| crystal | space group | system | theory | remark | result |
|---|---|---|---|---|---|
| Na16Pt7ZrH16F64 | C2/m | - | DFT (r2SCAN) | - | formation enthalpy -2.23 eV atom⁻¹ |
| RhAuBi4 | P4/mmm, no. 123 | - | r2SCAN+rVV10 | - | Bader partial charge averaged over Rh sites -0.61 e; Bader partial charge averaged over Au sites -0.68 e; Bader partial charge averaged over Bi sites 0.32 e |
| InI2Br | P-1, no. 2 | - | r2SCAN+rVV10 | - | effective mass of electrons 1.00 mₑ |
| Ti4AuC2 | Cmcm, no. 63 | - | DFT (r2SCAN) | - | density of states at the Fermi energy 0.50 per eV per atom |
| BaCu2Te2 (210) surface | Pnma, no. 62 | outermost layer Cu, subsurface Cu and Ba | r2SCAN+rVV10 | - | E_surf 0.57 J m⁻² |
| Sr2LaCu2GaO7 | Ima2, no. 46 | - | DFT (r2SCAN) | - | largest sphere-integrated spin magnetisation 0.51 Bohr magnetons; average spin splitting within 1 eV below the valence band maximum 0.004 eV; average spin splitting in the lowest 1 eV of unoccupied states 0.002 eV; energy of the lowest competing magnetic order relative to the lowest altermagnetic order 0.0 meV per magnetic atom |
| La4PdAg3 (110) surface | P4/mmm, no. 123 | 10.6 Å slab | DFT (PBEsol) | - | E_surf 0.81 J m⁻² |
| EuBi2O4Br | P4/mmm, no. 123 | 300 K | DFT (r2SCAN) | - | a-axis phonon thermal conductivity κ_ph 10 W m-1 K-1; κ_L,b 10 W m-1 K-1; κ_L,c 1.7 W m-1 K-1 |
| TlSc3N2 | P63/mmc, no. 194 | - | DFT (r2SCAN) | - | partial DOS of Tl 6s states at E_F per eV and Tl atom 0.039; partial DOS of Tl 6p states at E_F per eV and Tl atom 0.25; partial DOS of Sc 3d states at E_F per eV and Sc atom 0.49; partial DOS of N 2p states at E_F per eV and N atom 0.025 |
| ZnSnAsP | Cc | - | r2SCAN + SOC | The undoped crystal's own electrons and holes change the coefficient by 10 μV/K or more up to 10¹⁸ per cm³ at 900 K, and the second set's often at heavier doping and lower temperature too. Those values hang on the gap, and on giving electrons and holes the same relaxation time. r2SCAN usually makes a gap too narrow. HSE06 gives these bands a gap of 1.14 eV | intrinsic conductivity per unit relaxation time (σ/τ) at T = 600 K 0.0028 ×10¹⁸ per Ω m s; intrinsic conductivity per unit relaxation time (σ/τ) at T = 900 K 0.054 ×10¹⁸ per Ω m s |
| Ti5Al | P-62m, no. 189 | - | DFT (r2SCAN) | - | bulk modulus K 120 GPa |
| SrYIn | Pnma, no. 62 | - | DFT (r2SCAN) | - | slope of E_g versus pressure -9.7 meV/GPa; computed ∂E_g/∂(ln V) 0.34 eV; computed a_V (lowest direct gap) 0.23 eV; incompressibility K 34.9 GPa |
| VPtGa | F-43m, no. 216 | - | SCAN | - | hole effective mass (harmonic mean over directions) 0.442 mₑ |
| elpasolite Cs2NaPuCl6 | - | - | r2SCAN+U | - | Pu atomic magnetic moment μ(Pu) 4.70 Bohr magnetons |
| C6H10ClN3 | C2/c, no. 15 | - | r2SCAN+rVV10 | - | distance to the convex hull 127 meV/atom; atomisation energy per atom 4.50 eV atom⁻¹; volumetric mass density 1.39 g/cm3 |
| Au4CuInSn6 | R3, no. 146 | V_Au^{0} center (site 4 of 4), simulation box of 24 atoms | DFT (r2SCAN) | - | mean radial shift ⟨Δr⟩ of the defect's first neighbours (negative if inward) -0.076 Å; maximum host-atom displacement 0.191 Å |